Calculated properties

Within r2SCAN, Fe5 P3 Sr1 (Cmcm) is found to have a nearest neighbours (Fe–P) of 2.27 Å, a nearest neighbours (Fe–Fe) of 2.39 Å and a nearest neighbours (Sr–P) of 3.06 Å.
LiSr3MoO6 (C2/c) was studied in r2SCAN+U, where its nearest neighbours (Mo–O) equals 1.92 Å, its nearest neighbours (Li–O) equals 2.22 Å and its nearest neighbours (Sr–O) equals 2.46 Å.
Within r2SCAN, Al1 Cu1 (Cm) is found to have a nearest neighbours (Cu–Al) of 2.53 Å.
Nb4 Pd1 Ta4 (I4/mmm) was studied in r2SCAN, where its nearest neighbours (Ta–Nb) equals 2.83 Å and its nearest neighbours (Ta–Pd) equals 2.84 Å.
NiSnS (Pca21) was studied in r2SCAN, where its nearest neighbours (Ni–S) equals 2.31 Å and its nearest neighbours (Sn–S) equals 2.53 Å.
Ba1 Cu2 F8 (I422) was studied in r2SCAN, where its nearest neighbours (Cu–F) equals 1.75 Å and its nearest neighbours (Ba–F) equals 2.67 Å.
Within r2SCAN, C1 Cu1 Ir1 La2 (P4/mmm) is found to have a nearest neighbours (Ir–C) of 1.92 Å, a nearest neighbours (La–C) of 2.67 Å and a nearest neighbours (La–Cu) of 3.29 Å.
Ag1 Sr6 Zn2 (C2/m) was studied in r2SCAN, where its nearest neighbours (Zn–Zn) equals 2.39 Å, its nearest neighbours (Ag–Zn) equals 2.87 Å, its nearest neighbours (Sr–Zn) equals 3.21 Å and its nearest neighbours (Sr–Ag) equals 3.33 Å.
YIrH5 (Immm) was studied in r2SCAN, where its nearest neighbours (Ir–H) equals 1.66 Å and its nearest neighbours (Y–H) equals 2.34 Å.
Within r2SCAN+rVV10, Tl2AgGeBr5 (Cmc21) is found to have a nearest neighbours (Ge–Br) of 2.54 Å, a nearest neighbours (Ag–Br) of 2.63 Å and a nearest neighbours (Tl–Br) of 3.18 Å.
Within r2SCAN+rVV10, Br6 K1 Sb1 (P4$_{2}$/m) is found to have a nearest neighbours (Sb–Br) of 2.58 Å and a nearest neighbours (K–Br) of 3.23 Å.
Within r2SCAN+rVV10, C$_{5}$H$_{8}$N$_{4}$O$_{4}$ (Cc) is found to have a nearest neighbours (H–N) of 1.01 Å, a nearest neighbours (C–H) of 1.09 Å and a nearest neighbours (C–O) of 1.22 Å.